Formula	Symmetry	Method	Calculated energy gap [eV]
tetragonal Be3SiAs2Te2	P-4m2, No. 115	an optimally tuned hybrid with spin-orbit coupling	1.56